DFT results

PET-MAD-S 1.6 (machine-learned potential) predicts that ScYF₆ [P3̄m1, no. 164] has a unit cell volume of 106.5 Å³ and a number of formula units Z of 1.
rVV10 predicts that Ti2Pt3Se10 [C2/m] has a unit cell volume (30 atoms) of 673.2 Å³.
HSE predicts that Ba5Nb2O9(O2) [C2/c] has a unit cell volume (72 atoms) of 1167 Å³.
r²SCAN+rVV10 predicts that Rb2TeS3 [P21/c] has a unit cell volume of 836.6 Å³, a number of atoms in the cell of 24 and a volume per atom of 34.86 Å³.